GGA-PBE predicts that GaB2N2P (No. 156) has a volume of the conventional unit cell of 59.82 Å³ and a number of formula units Z of 1.

GGA-PBE gives Cd2SSe (No. 115) a volume of the conventional unit cell of 111.6 Å³ and a number of formula units Z of 1.

r2SCANh gives RuBe4Cd3Sn8P16 (P1) a volume of the conventional unit cell (32 atoms) of 700.5 Å³.

rigid-ion Morse (force field) predicts that Ca2Sc2O5 (No. 123) has a volume of the conventional unit cell (Z = 1) of 124.8 Å³.

DFT-LDA gives Cd3Zn4S7 (No. 160) a volume of the conventional unit cell (hexagonal axes) of 882.1 Å³, a number of atoms in the cell of 42 and a volume per atom of 21.00 Å³.

OFR2 predicts that In4AlSb5 (R3m) has a volume of the conventional unit cell (hexagonal axes) of 997.1 Å³, a number of atoms in the cell of 30 and a volume per atom of 33.24 Å³.

r2SCAN+rVV10 predicts that Cd4Te3S (No. 215) has a volume of the conventional unit cell of 256.0 Å³ and a number of formula units Z of 1.

r²SCAN predicts that Lu3In (No. 221) has a volume of the conventional unit cell (Z = 1) of 104.7 Å³.

PBE+D3(BJ) predicts that L12 NaPb3 has a volume of the conventional unit cell of 115.1 Å³ and a number of formula units Z of 1.

MACE-MPA-0 (machine-learned potential) gives L12 TiPd3 (No. 221) a volume of the conventional unit cell (Z = 1) of 60.50 Å³ and a volume per atom of 15.13 Å³.

r²SCAN gives SrIr2GeSi (No. 107) a volume of the conventional unit cell of 184.2 Å³ and a number of atoms in the cell of 10.

r²SCAN predicts that TiZnCu (No. 191) has a volume of the conventional unit cell (12 atoms) of 166.3 Å³.